Simulation summary

MgPbSSe [P-6m2], +0.8% biaxial strain in the (0001) plane by DFT (PBEsol) -> lowest ω_opt(Γ) (< 0 if imaginary) 36.44 1/cm
amorphous Hf0.56Zr0.2La0.19Y0.05O1.88 by r2SCAN+rVV10 (remark: a learned potential made the glass) -> mean Born effective charge of hafnium 4.92 e, mean Born effective charge of lanthanum 4.29 e, mean Born effective charge of oxygen -2.54 e, mean Born effective charge of yttrium 3.93 e, mean Born effective charge of zirconium 5.03 e
Y3Ni4 [Immm] by DFT (r2SCAN) -> DOS at EF 0.74 per eV per atom
tetragonal ZnF2(100) grown on cubic Ge(110) by r2SCAN+rVV10 with HSE06 band edges -> band offset VBM(film) − VBM(substrate) -4.97 eV, band offset CBM(film) − CBM(substrate) 0.514 eV
SrMgMn(PO4)2 [P-1] by r2SCAN+U -> electric field gradient Vzz at Sr -8.85 ×10²¹ V/m², quadrupole asymmetry parameter for strontium 0.60, magnitude of e²qQ/h at the Sr site 65.3 MHz, Sr NQR frequency ν_NQR (highest line) 10.5 MHz, electric field gradient Vzz at Mg -2.16 ×10²¹ V/m², quadrupole asymmetry parameter for magnesium 0.09
FeNbO3F [P21/m] by r2SCAN+U -> average Bader volume per Fe atom 10.4 Å³, average Bader volume per Nb atom 9.4 Å³, average Bader volume per O atom 13.9 Å³, average Bader volume per F atom 13.3 Å³
Hf6NiSb2 [P-62m], Va_Sb^0 center, Sb-rich by DFT (r2SCAN) -> E_f 4.4 eV
TiMoSn [I4/mmm] by DFT (r2SCAN) -> partial DOS of Ti 3d states at EF per eV and Ti atom 1.56, partial DOS of Mo 4d states at EF per eV and Mo atom 0.51, partial DOS of Sn 5s states at EF per eV and Sn atom 0.023, partial DOS of Sn 5p states at EF per eV and Sn atom 0.26
Ru2Rh2Co [R3m] by DFT (r2SCAN) -> magnetization M 0.5 μB/atom
BSi2P [I-42d], at 6 GPa by DFT (r2SCAN) (remark: without LO-TO splitting) -> top zone-centre optical mode 807 1/cm
Ti5Te8 [C2/m] by hybrid DFT (HSE06) -> max abs(m) in Ti atomic spheres 0.83 μB
ordered PbZr0.5Ti0.5O3 [Cm], n-type carriers by HSE06+SOC -> thermoelectric power (TEP) at room temperature with doping of 1e+18 per cubic centimetre -491 μV/K, thermoelectric power (TEP) at room temperature with doping of 1e+19 per cubic centimetre -295 μV/K, thermoelectric power (TEP) at room temperature with doping of 1e+20 per cubic centimetre -122 μV/K, thermoelectric power (TEP) at room temperature with doping of 1e+21 per cubic centimetre -37 μV/K
SnN2Se2 [C2/m] by r2SCAN+rVV10 -> stiffness coefficient c11 74.9 GPa, stiffness coefficient c12 18.7 GPa, stiffness coefficient c13 3.4 GPa, stiffness coefficient c22 74.1 GPa, stiffness coefficient c23 4.2 GPa, stiffness coefficient c33 12.7 GPa
Sr4LaMn5O13 [Pm] by r2SCAN+U and HSE06 -> stiffness coefficient c44 92.3 GPa, stiffness coefficient c55 77.2 GPa, stiffness coefficient c66 86.8 GPa, stiffness coefficient c15 6.2 GPa, stiffness coefficient c25 -7.2 GPa, stiffness coefficient c35 -14.7 GPa
Pt alloyed with Si (T = 450 K) by DFT (r2SCAN) -> GB segregation energy at the energetically preferred site -1.515 eV, lattice volume expansion per solute atom -2.887 Å³
ordered Al0.75Ga0.25P0.5As0.5 [P-1] by DFT-LDA (remark: doubtful: it includes the strain energy of another functional's geometry) -> enthalpy of mixing ΔH_mix from the P21/m end members Ga2PAs and Al2PAs -5.083 meV/atom
Nd5Ru19P12 [P-62m] by DFT (r2SCAN) -> average Bader volume per Nd atom 17.2 Å³, average Bader volume per Ru atom 15.5 Å³, average Bader volume per P atom 13.8 Å³
1T-PtS2 [P-3m1], holes by HSE06+SOC -> thermoelectric power (TEP) at 900 K with doping of 1e+18 per cubic centimetre 699 μV/K, thermoelectric power (TEP) at 900 K with doping of 1e+19 per cubic centimetre 527 μV/K, thermoelectric power (TEP) at 900 K with doping of 1e+20 per cubic centimetre 330 μV/K, thermoelectric power (TEP) at 900 K with doping of 1e+21 per cubic centimetre 145 μV/K
high-temperature clinoenstatite (magnesium metasilicate) [C2/c], Mg_Si center by r2SCAN with HSE06 band edges -> zero-phonon line (ZPL) for electron capture at q = -1 3.38 eV, Franck–Condon shift for electron capture at charge -1 1.37 eV, mean phonon energy ħω for electron capture at q = -1 69 meV, Huang–Rhys factor (lower bound) for electron capture in the -1 charge state 20.0, configuration-coordinate crossing-point barrier for electron capture by the -1 charge state 0.73 eV, luminescence band maximum for radiative capture of an electron by the defect with charge -1 2.01 eV
ordered Cs0.2K0.8Cl [Immm], on the lattice of CsRb4Cl5 by hybrid DFT (HSE06) -> calculated minimum direct band gap 5.935 eV
Mg2FeO3 [Cm] by r2SCAN+U -> bulk modulus divided by modulus of rigidity 1.60, longitudinal wave velocity 8.43 km s⁻¹, transverse elastic wave velocity vt 4.92 km s⁻¹, average speed of sound 5.46 km s⁻¹, θ_Debye 765 K, minimum lattice thermal conductivity κ_min 2.2 W m⁻¹ K⁻¹
CuSCN [P63mc], P on S's site by r2SCAN with HSE06 band edges -> number of unpaired spins in charge state 0 1, number of unpaired spins in charge state -1 0.00
BaCu2Te2 [Pnma] by DFT (r2SCAN) -> density 6.67 g/cc, decomposition energy (negative if stable) 28 meV/atom, cohesive energy (E_coh) 3.74 eV/atom
ScPd8Sb2 [Immm] by DFT (r2SCAN) -> ρλ product along the least favorable axis 32.6 ×10⁻¹⁶ Ω m²
NaCd2AlS4 [I-42m] by DFT (r2SCAN) -> E_f -1.1 eV/atom
chromium(VI) oxide (1 0 0) surface [Ama2], outermost layer half a layer of CrO2, subsurface O by r2SCAN+rVV10 -> specific surface energy 0.3 J/m2
AgCoPd2As2 [P-4m2], on the lattice of RhCoPd2As2 by hybrid DFT (HSE06) -> calculated Eg 0.0 eV
SrPt4B4 [I4/m] by DFT (r2SCAN) -> bulk elastic modulus 182 GPa
SnTeS4 [Pmn21], freestanding sheet, 2 layers by rVV10 -> E_vac − E_VBM 6.2 eV
SrLa4Au5 [P4/mmm] by DFT (r2SCAN) -> stiffness coefficient c11 92.7 GPa, stiffness coefficient c12 47.5 GPa, stiffness coefficient c13 48.3 GPa, stiffness coefficient c33 97.9 GPa, stiffness coefficient c44 19.0 GPa, stiffness coefficient c66 22.4 GPa
Cd4Be3Si3O12Se [P-43n] by DFT (r2SCAN) -> energy above the convex hull 0.0 meV/atom, cohesive energy (E_coh) 5.30 eV/atom, density 4.47 g/cc
ThBi2 (1 0 0) surface [P4/nmm], outermost layer half a layer of ThBi2, subsurface ThBi2 by r2SCAN+rVV10 -> specific surface energy 1.1 J/m2